[DFT (r2SCAN)] Sr2Rh4AuSn3 (P-4m2, #115): colour CIELAB (L*) = 78, colour CIELAB (a*) = 1, colour CIELAB (b*) = 4, colour CIELAB (C*) = 4
[r2SCAN+rVV10] amorphous indium gallium tin oxide (Ga/(In+Ga+Sn) = 0.17, Sn/(In+Ga+Sn) = 0.05) (remark: a learned potential made the glass): density = 6.675 g/cm³, Young's modulus = 109.382 GPa, mean coordination of the cations = 5.529, mean bond length = 2.123 Å, formation energy = -1.817 eV/atom
[r2SCAN with HSE06 band edges] gamma-germanium nitride, substitutional Nd impurity at the Ge site, 8a position, fractional coordinates 0.12, 0.12, 0.12, equilibrated with the crystal's decomposition phases: formation energy with Fermi level in mid gap = 4.58 eV
[r2SCAN with spin–orbit coupling] antiperovskite Ho3AlC, negative charge carriers (e⁻) (remark: The undoped crystal's own electrons and holes change the coefficient by 10 μV/K or more up to 10²⁰ per cm³ at 300 K, up to 10²⁰ at 600 K and up to 10²¹ at 900 K, and the second set's often at heavier doping and lower temperature too. Those values hang on the overlap, and on giving electrons and holes the same relaxation time. r2SCAN can close a real gap. In the DFT code and without spin-orbit coupling, HSE06 gives these bands no gap): Seebeck coefficient at 900 K (doping 1e+18 per cm³) = -24 μV/K, Seebeck coefficient at 900 K (doping 1e+19 per cm³) = -26 μV/K, Seebeck coefficient at 900 K (doping 1e+20 per cm³) = -38 μV/K, Seebeck coefficient at 900 K (doping 1e+21 per cm³) = -82 μV/K
[SOGGA] Li2LaBiSe2S2 (P2/m): mean electronic relative permittivity = 8.259, long-wavelength refractive index (mean over directions) = 2.874
[DFT (r2SCAN)] Cr3Si-type Nb3Al: magnetic moment = 0.00 μB/atom
[DFT (r2SCAN)] Li2Ag2MgF6 (C2/m, #12): energy above hull = 41 meV/atom, cohesive energy = 4.03 eV/atom, density = 4.71 g/cm³
[DFT (r2SCAN)] Sr2Cu7 (R-3m, #166): mean Bader charge (Sr) = 1.28 e, mean Bader charge (Cu) = -0.36 e
[r2SCAN+rVV10] CuSbTe2 (C2/m): lattice thermal conductivity in its best direction at 300 K by the Boltzmann equation in r2SCAN = 1.74 W/(m K)
[DFT (r2SCAN)] Fe4Rh3Ir9 (P4/mmm, #123): bulk modulus = 289 GPa
[r2SCAN with HSE06 band edges] BiGaTeO6 (P312, #149), antisite tellurium on the gallium sublattice (Te_Ga), in the growth regime where the defect forms most readily (remark: further charges may be stable): formation energy with Fermi level at valence band top (charge +3) = -3.38 eV, formation energy with Fermi level at valence band top (charge +2) = -1.15 eV, formation energy with Fermi level at valence band top (charge +1) = 0.01 eV
[HSEsol] LiGaGe2Se6 (Cc, #9): magnetic moment = 0.00 μB/atom
[DFT (r2SCAN)] AuAs (P42/mmc, #131): nearest neighbours (Au–As) = 2.51 Å
[DFT (r2SCAN)] ScAg3 (Pmmn, #59): highest phonon energy = 26 meV
[r2SCAN+rVV10] a-Al0.8Ge0.2Ox (remark: a learned potential made the glass): harmonic heat capacity (100 K) = 0.209 J/(g K), harmonic heat capacity (150 K) = 0.361 J/(g K), harmonic heat capacity (200 K) = 0.493 J/(g K), harmonic heat capacity (250 K) = 0.602 J/(g K), harmonic heat capacity (300 K) = 0.688 J/(g K), harmonic heat capacity (400 K) = 0.807 J/(g K)
[DD-RSH-CAM] β-Si3N4 (P63/m), Bi on Si's site (remark: further charges may be stable): transition level above valence band (+1/-1) = 2.73 eV, transition level below conduction band (+1/-1) = 4.19 eV, transition level above valence band (-1/-2) = 5.55 eV, transition level below conduction band (-1/-2) = 1.37 eV, transition level above valence band (-2/-3) = 5.90 eV, transition level below conduction band (-2/-3) = 1.02 eV
[r2SCAN+rVV10] Rb2CdZn2Se4 (C2/m): nearest neighbours (Zn–Se) = 2.41 Å, nearest neighbours (Cd–Se) = 2.77 Å, nearest neighbours (Rb–Se) = 3.49 Å
[PBEsol+SOC] Co2Ag3Al3 (P4/mmm, #123): density of states within about 0.2 eV of the Fermi level = 0.483 states/eV per atom, largest spin moment on one atom = 0.494 μB, largest orbital moment on one atom, in size = 0.026 μB
[hybrid DFT (HSE06)] La2STeH2 (P-3m1, #164): computed band gap = 2.52 eV
[DFT (PBEsol)] Sr4SbBiO (I4mm, #107): hole mass (harmonic mean over directions) = 0.233 m_e, shear modulus (Hill average) = 26.61 GPa, Young's modulus (Hill average) = 65.33 GPa, elastic constant C11 = 85.76 GPa, elastic constant C12 = 22.92 GPa
[DFT (r2SCAN)] TlNbF6 (R-3, #148): field gradient Vzz (Tl) = -2.56 ×10²¹ V/m², field gradient's asymmetry (Tl) = 0.00, field gradient Vzz (Nb) = -1.22 ×10²¹ V/m², field gradient's asymmetry (Nb) = 0.00, quadrupole coupling size (Nb) = 9.45 MHz, highest NQR line (Nb) = 1.57 MHz
[PBEsol+DMFT] MgTi2TaO6 (R3, #146), ε_biax = +0.8% in the (0001) plane: largest lasting moment of a d shell in the paramagnet = 0.849 μB, largest instantaneous moment of a d shell = 1.552 μB, mass enhancement of the quasiparticles = 1.939
[DFT (r2SCAN)] DyZnPO (R-3m), at 600 K: lattice thermal conductivity = 3.7 W/(m K), isotopically pure lattice thermal conductivity = 3.8 W/(m K), lattice thermal conductivity in 100 nm grains = 2.7 W/(m K), lattice thermal diffusivity = 1.5 mm²/s, isochoric heat capacity = 2.45 MJ/(m³ K), heat capacity weighted anharmonic linewidth percent of frequency = 3.9
[r2SCAN+U and HSE06] HoCrTeO6 (P-31c, #163): electronic permittivity = 3.81, ionic permittivity = 8.05, refractive index = 1.95, birefringence = 0.155, reflectance below the gap = 0.104, electronic polarisability = 12.6 Å³ per formula unit
[DFT (r2SCAN)] SrIrGeSi2 (I4mm, #107): states at the Fermi level per eV per atom of its element (Sr 4d) = 0.24, states at the Fermi level per eV per atom of its element (Ir 5d) = 0.38, states at the Fermi level per eV per atom of its element (Ge 4s) = 0.031, states at the Fermi level per eV per atom of its element (Ge 4p) = 0.32, states at the Fermi level per eV per atom of its element (Si 3p) = 0.25
[DFT (r2SCAN)] γ-Ca2GeO4: vibrational free energy (50 K) = 66 meV/atom, vibrational free energy (100 K) = 65 meV/atom, vibrational free energy (200 K) = 56 meV/atom, vibrational free energy (298 K) = 40 meV/atom, vibrational free energy (600 K) = -46 meV/atom, vibrational free energy (1000 K) = -215 meV/atom
[DFT (r2SCAN)] Ca2AlSbO6 (P21/c, #14): shear modulus = 106 GPa, Young's modulus = 267 GPa
[SevenNet-0+D3(BJ) (machine-learned potential)] In2Ga2S3Se (Cm, #8), ε_biax = +1% in the (100) plane: volume = 25.1 Å³/atom
[DFT (r2SCAN)] TiTaRhIr (I-4m2), 193Ir Mössbauer spectrum: isomer shift against Ir metal (Ir) = 1.45 mm/s
[r2SCAN+U] SrNi3Pd4O12 (Im-3, #204): wavelength (dip in reflectance) = 540 nm, reflectance (dip in reflectance) = 35 %
[r2SCAN+rVV10] Cs3P2 (C2/c): site moments (P) = 0.15 μB
[r2SCAN and r2SCAN+rVV10] BaSb (P-62m, #189): electronic permittivity = 8.31, ionic permittivity = 4.23, refractive index = 2.88, birefringence = 0.868, reflectance below the gap = 0.235, electronic polarisability = 14.5 Å³ per formula unit